Calculated properties

r²SCAN gives the (010) surface of orthorhombic Cu2MnSiS4 in Pmn21 (terminated by 2 S over 2 Cu, from the bulk band edges) a surface ionization potential (IP) of 5.3 eV. r²SCAN predicts that the (102) surface of HgGaAlSiAs4 in P-421m has a surface ionization potential (IP) of 5.4 eV. r²SCAN+rVV10 predicts that the (100) surface of tetragonal Hg2Cd3SeS4 in I-4m2 (terminated by Hg2Cd3SeS4 over Hg2Cd3SeS4, from the bulk band edges) has a surface ionization potential (IP) of 5.9 eV. r²SCAN gives the (11-20) surface of hexagonal Sr3Co(CN)3 in P63/m (terminated by N (out of SrN) over Sr (out of SrN), N (out of SrN), C, Sr (out of SrN) and SrCN, from the bulk band edges) a surface ionization potential (IP) of 2.5 eV. r²SCAN+rVV10 predicts that the (010) surface of Ca2MnBiO6 in C2/m (5.6 Å film) (remark: not the ground state) has a surface ionization potential (IP) of 5.4 eV. HSE predicts that the (10-14) surface of double perovskite La2MgGeO6 (terminated by O over O and La2MgGeO2, from the bulk band edges) has a surface ionization potential (IP) of 7.4 eV. r²SCAN predicts that the (001) surface of monoclinic stannous orthophosphate in P21/c (terminated by Sn over O, from the bulk band edges) has a surface ionization potential (IP) of 6.0 eV. r²SCAN predicts that the (11-20) surface of rhombohedral Li2PO3F in R-3 has a surface ionization potential (IP) of 7.7 eV.